Ca$_3$In$_2$O$_6$ (I4/mmm, tetragonal), at 6 gigapascals; r2SCAN (remark: doubtful: two programs disagree under PBEsol); linear birefringence (e-ray index minus o-ray index): -0.035